compound & symmetry & functional & result \\
\hline
Zr2TiNi2Pd2As4 & Pm & r²SCAN & plasma frequency 0.91 eV; rms Fermi velocity 2.15 ×10⁵ m/s; resistivity times mean free path 134 ×10⁻¹⁶ Ω m²; lowest plasma frequency 0.63 eV; highest plasma frequency 1.13 eV; resistivity times mean free path along best axis 85.2 ×10⁻¹⁶ Ω m² \\
La2CuZn4Al3 & P-4m2 & r²SCAN & resistivity times mean free path along worst axis 20.0 ×10⁻¹⁶ Ω m² \\